Computed values

* Cd2Ag3 (space group Immm): SevenNet-l3i5 (machine-learned potential) unit cell volume (10 atoms) 192.3 Å³
* monoclinic Ba4Zn2PNAs2 (space group Pm, no. 6): r²SCAN cell volume 288.7 Å³, number of atoms in the cell 10
* orthorhombic Sr8Pd23NbO32 (space group Imm2, no. 44): r²SCAN unit-cell volume 1614 Å³, number of formula units Z 2
* tetragonal FeRu4Co4Ni (space group P4/m, no. 83): MACE-MPA-0 (machine-learned potential) volume of the unit cell (Z = 1) 123.0 Å³
* HAsO3 (space group Cm): r²SCAN unit-cell volume 194.0 Å³, number of atoms in the cell 20, volume per atom 9.700 Å³
* orthorhombic KInOS (space group Pmm2, no. 25): PBE volume of the unit cell 98.78 Å³, number of formula units Z 1
* orthorhombic silver pyrovanadate (space group Pbca, no. 61): RPBE (remark: it relaxed far from the starting structure) conventional cell volume 4071 Å³, number of formula units Z 16, volume per atom 19.57 Å³
* NaLiTaNbO6 (space group R3): PBE unit cell volume (hexagonal axes) 350.5 Å³, number of formula units Z 3, volume per atom 11.68 Å³
* rhombohedral Mg5Ta3N8 (space group R-3m, no. 166): r²SCAN unit cell volume (hexagonal axes, 48 atoms) 497.3 Å³
* GaAl3As4 (space group R3m): LDA cell volume (hexagonal axes) 535.4 Å³, number of formula units Z 3, volume per atom 22.31 Å³
* Mg2NiCu (space group Fm-3m): PBEsol volume of the conventional unit cell 229.5 Å³, number of formula units Z 4, volume per atom 14.35 Å³
* La2NiSnO6 (space group P21/c): r2SCAN+U unit cell volume (Z = 2) 259.0 Å³
* tetragonal yttrium monotelluride (space group P4/nmm, no. 129): r²SCAN cell volume V 117.0 Å³, number of atoms in the cell 4
* rhombohedral Sc3S2 (space group R-3c, no. 167): r²SCAN volume of the conventional unit cell (hexagonal axes) 597.3 Å³, number of formula units Z 6, volume per atom 19.91 Å³
* monoclinic Y3Te2Se (space group C2/m, no. 12): PBEsol volume of the conventional unit cell 633.8 Å³, number of atoms in the cell 24
* trigonal Nd3ON2 (space group P-3m1, no. 164): r²SCAN unit cell volume (6 atoms) 100.3 Å³
* trigonal In2GaAl3N6 (space group P31m, no. 157): PBEsol unit cell volume 146.3 Å³, number of atoms in the cell 12
* Hf2S (space group P63/mmc): r²SCAN unit cell volume 116.3 Å³, number of formula units Z 2
* monoclinic Ba2LaZrO6 (space group C2/m, no. 12): r²SCAN unit cell volume 336.8 Å³, number of atoms in the cell 20
* monoclinic Ca5MgSSe5 (space group Cm, no. 8): HSE06 unit cell volume 594.4 Å³, number of atoms in the cell 24
* c-boron monoarsenide: optB88-vdW conventional cell volume 111.4 Å³, number of formula units Z 4
* PtCo3Si4 (space group R3): PET-OMAD-S (machine-learned potential) conventional cell volume (hexagonal axes, Z = 3) 274.5 Å³, volume per atom 11.44 Å³
* orthorhombic Mg2Cd3S5 (space group Imm2, no. 44): PET-OMAD-S (machine-learned potential) unit cell volume (20 atoms) 476.4 Å³
* rhombohedral Ga4SeTe5 (space group R-3m, no. 166): rVV10 cell volume V (hexagonal axes) 816.6 Å³, number of formula units Z 3, volume per atom 27.22 Å³